Simulation summary

compound & symmetry & functional & result \\
\hline
MgNi$_{6}$Zn$_{5}$ & Immm, no. 71 & r2SCAN meta-GGA & first-neighbor distance r(Ni–Zn) 2.45 Å; first-neighbor distance r(Mg–Ni) 2.55 Å \\
Au2(SeO3)2(SeO4) & Cmc21 & r2SCAN+rVV10 & mean force-constant self-term for Au 472 N/m; mean force-constant self-term for Se 598 N/m; mean force-constant self-term for O 260 N/m \\
La2MgGa & P4/mmm & r2SCAN meta-GGA & Bader volume averaged over La sites 28.4 Å^3; Bader volume averaged over Mg sites 24.0 Å^3; Bader volume averaged over Ga sites 34.0 Å^3 \\
Ni$_{3}$Ga$_{2}$Al & P-3m1, no. 164 & r2SCAN meta-GGA & rigidity modulus 60.7 GPa; tensile modulus 163 GPa; Poisson ratio 0.35; ρ 8.00 g/cm^3; bulk modulus B 177 GPa; A^U 3.6 \\